{"compound": "ZrTe3Se", "space_group": "Ama2", "method": "r2SCAN", "unit cell volume (Z = 4) [Å³]": 616.1, "volume per atom [Å³]": 30.81}
{"compound": "TaLaP2Cl2", "space_group": "R-3m", "method": "rev-vdW-DF2", "unit cell volume (hexagonal axes) [Å³]": 416.3, "number of atoms in the cell": 18}
{"compound": "ScGe3Te6", "space_group": "P-1", "method": "r²SCAN+rVV10", "volume of the unit cell [Å³]": 640.0, "number of atoms in the cell": 20, "volume per atom [Å³]": 32.00}
{"compound": "α-tin", "method": "RPBE", "conventional cell volume [Å³]": 307.3, "number of atoms in the cell": 8, "volume per atom [Å³]": 38.41}
{"compound": "ReWS4", "space_group": "P-6m2", "method": "PBE+D3(BJ)", "volume of the conventional unit cell [Å³]": 103.2, "number of atoms in the cell": 6}
{"compound": "SnPd5Te2", "space_group": "I4/mmm", "method": "rev-vdW-DF2", "conventional cell volume [Å³]": 316.9, "number of formula units Z": 2, "volume per atom [Å³]": 19.81}
{"compound": "Pd (palladium)", "method": "r²SCAN+rVV10", "unit-cell volume [Å³]": 58.78, "number of atoms in the cell": 4}
{"compound": "PtPd3P2Te6", "space_group": "P-3m1", "method": "MACE-MPA-0 (machine-learned potential)", "unit-cell volume [Å³]": 290.8, "number of atoms in the cell": 12}
{"compound": "CmWO3N", "space_group": "P1", "method": "r²SCAN+rVV10", "volume of the conventional unit cell (12 atoms) [Å³]": 158.3}
{"compound": "In2Ag3Ni", "space_group": "P2/m", "method": "r²SCAN+rVV10", "conventional cell volume [Å³]": 103.3, "number of formula units Z": 1}
{"compound": "Ti2Sn", "space_group": "P63/mmc", "method": "r²SCAN+D3(BJ)", "unit cell volume [Å³]": 106.7, "number of atoms in the cell": 6}
{"compound": "TiAl3-type Ga3Nb", "method": "r2SCAN", "unit cell volume [Å³]": 125.4, "number of formula units Z": 2, "volume per atom [Å³]": 15.67}
{"compound": "chalcopyrite cadmium tin arsenide", "method": "SG4", "unit cell volume [Å³]": 446.5, "number of formula units Z": 4}
{"compound": "SrGdAu2Ge2", "space_group": "P-3m1", "method": "r2SCAN", "unit cell volume [Å³]": 141.4, "number of formula units Z": 1}
{"compound": "Na3VO4 (sodium orthovanadate)", "space_group": "P-43m", "method": "r2SCAN", "unit cell volume [Å³]": 117.2, "number of atoms in the cell": 8}
{"compound": "Fe3Na4O8", "space_group": "P2_12_12_1", "method": "r²SCAN+U", "unit cell volume (60 atoms) [Å³]": 687.0, "volume per atom [Å³]": 11.45}
{"compound": "TiMg2SiO6", "space_group": "R3", "method": "PBE", "volume of the conventional unit cell (hexagonal axes, Z = 3) [Å³]": 292.6, "volume per atom [Å³]": 9.754}
{"compound": "YMg(CN2)N", "space_group": "R3m", "method": "r2SCAN", "cell volume V (hexagonal axes, Z = 3) [Å³]": 228.1}
{"compound": "SrBa2O3", "space_group": "Cmcm", "method": "mBEEF", "conventional cell volume (24 atoms) [Å³]": 469.3}
{"compound": "VZr2CN2", "space_group": "P-3m1", "method": "SevenNet-0 (machine-learned potential)", "volume of the conventional unit cell (6 atoms) [Å³]": 68.63}
{"compound": "CrHfN", "space_group": "P4/nmm", "method": "PET-OMat-S (machine-learned potential)", "unit cell volume (6 atoms) [Å³]": 71.97}
{"compound": "Bi2In", "space_group": "P6/mmm", "method": "PBEsol", "volume of the unit cell (3 atoms) [Å³]": 89.64, "volume per atom [Å³]": 29.88}
{"compound": "o-Fe7C3", "space_group": "Pnma", "method": "PBEsol", "unit cell volume (40 atoms) [Å³]": 347.2, "volume per atom [Å³]": 8.680}
{"compound": "PtRh5", "space_group": "Cmmm", "method": "r2SCAN", "cell volume V [Å³]": 167.7, "number of atoms in the cell": 12}